Computed values

* Li2PaCoH8 in P2/m: r²SCAN average Bader volume per Li atom 3.1 Å^3, average Bader volume per Pa atom 20.0 Å^3, average Bader volume per Co atom 11.1 Å^3, average Bader volume per H atom 7.3 Å^3
* RbSrIrH6 in F-43m: r²SCAN average Bader volume per Rb atom 23.7 Å^3, average Bader volume per Sr atom 20.6 Å^3, average Bader volume per Ir atom 19.6 Å^3, average Bader volume per H atom 10.0 Å^3
* Cu2Cr3AsS8 in R-3m: r²SCAN average Bader volume per Cu atom 13.6 Å^3, average Bader volume per Cr atom 9.5 Å^3, average Bader volume per As atom 13.3 Å^3, average Bader volume per S atom 21.8 Å^3
* C13H8Cl2N6O2 in P-1: r2SCAN+rVV10 average Bader volume per C atom 9.7 Å^3, average Bader volume per H atom 5.7 Å^3, average Bader volume per O atom 16.3 Å^3, average Bader volume per N atom 11.9 Å^3, average Bader volume per Cl atom 29.5 Å^3
* GaTaVO6 in P42nm: r2SCAN+U average Bader volume per Ga atom 6.9 Å^3, average Bader volume per Ta atom 8.9 Å^3, average Bader volume per V atom 6.9 Å^3, average Bader volume per O atom 11.9 Å^3
* Zn-In compound ZnIn7 in Fm-3m: r²SCAN average Bader volume per Zn atom 21.5 Å^3, average Bader volume per In atom 25.5 Å^3
* CsAg2RuBr8 (cesium silver ruthenium bromide) in P-1: r2SCAN+rVV10 average Bader volume per Cs atom 39.4 Å^3, average Bader volume per Ag atom 20.8 Å^3, average Bader volume per Ru atom 13.8 Å^3, average Bader volume per Br atom 32.2 Å^3
* Sc3AlTe6 (scandium aluminum telluride) in Cmc2_1: r2SCAN+rVV10 average Bader volume per Sc atom 12.4 Å^3, average Bader volume per Al atom 8.5 Å^3, average Bader volume per Te atom 40.5 Å^3
* Cr-Fe-Pt compound CrFe3Pt12 in P4/mmm: r²SCAN average Bader volume per Cr atom 9.5 Å^3, average Bader volume per Fe atom 9.5 Å^3, average Bader volume per Pt atom 16.4 Å^3
* HfVSe4 in C2/m: r2SCAN+rVV10 average Bader volume per Hf atom 12.8 Å^3, average Bader volume per V atom 10.2 Å^3, average Bader volume per Se atom 28.6 Å^3
* K2HgS2 in Pbcm: r2SCAN+rVV10 average Bader volume per K atom 21.6 Å^3, average Bader volume per Hg atom 30.5 Å^3, average Bader volume per S atom 35.9 Å^3
* Sc-Mg-Zr compound ScMg14Zr in P4/mmm: r²SCAN average Bader volume per Sc atom 19.5 Å^3, average Bader volume per Mg atom 19.7 Å^3, average Bader volume per Zr atom 61.7 Å^3
* Y2Ru5B4 in Fmmm: r²SCAN average Bader volume per Y atom 14.6 Å^3, average Bader volume per Ru atom 16.9 Å^3, average Bader volume per B atom 9.1 Å^3
* SrRuF6 (strontium ruthenium fluoride) in R-3m: r²SCAN average Bader volume per Sr atom 16.7 Å^3, average Bader volume per Ru atom 10.5 Å^3, average Bader volume per F atom 13.1 Å^3
* Ba8Pt4Au in Cm: r²SCAN average Bader volume per Ba atom 40.9 Å^3, average Bader volume per Pt atom 47.3 Å^3, average Bader volume per Au atom 52.7 Å^3
* LaMnRuGe2 (lanthanum manganese ruthenium germanide) in I-4m2: r²SCAN average Bader volume per La atom 21.5 Å^3, average Bader volume per Mn atom 13.1 Å^3, average Bader volume per Ru atom 20.1 Å^3, average Bader volume per Ge atom 19.8 Å^3